formula; space group; case; method; coefficient of linear thermal expansion (CLTE) at 300 K from MD simulations using a DFT-corrected machine-learning potential [10⁻⁶/K]
NZr₃; Pnma, no. 62; temperature: 1200; PET-MAD corrected by r2SCAN, by classical dynamics at 300 K; 6.8